First-principles data

hexagonal Mo5Ni (space group No. 187)
functional: TPSS
volume of the unit cell (6 atoms): 90.39 Å³

monoclinic Ti4Mo (space group No. 12)
functional: EAM (force field)
unit cell volume (Z = 2): 173.5 Å³

Pd5Hg (space group Cmmm)
functional: r²SCAN
unit cell volume: 188.5 Å³
number of atoms in the cell: 12

rock-salt SnSe
functional: GGA-PBEsol
unit cell volume (8 atoms): 210.4 Å³

tetragonal KAgSe (space group No. 129)
functional: GGA-PBEsol
unit cell volume (6 atoms): 150.8 Å³
volume per atom: 25.13 Å³

spinel MgRh2O4 (space group Fd-3m)
functional: GGA-PBE
unit cell volume: 641.0 Å³
number of atoms in the cell: 56

orthorhombic Mn7S3Te4 (space group No. 44)
functional: r²SCAN
remark: not the ground state
conventional cell volume: 774.3 Å³
number of atoms in the cell: 28
volume per atom: 27.65 Å³

NiAs-type ZrTe (space group P63/mmc)
functional: DFT-LDA
volume of the unit cell (Z = 2): 91.99 Å³